Simulation summary

Al5 Ir1 Pd1 Sr1 in Imm2 was studied in r2SCAN meta-GGA, where its unit-cell volume equals 303.0 Å³ and its number of atoms in the cell equals 16.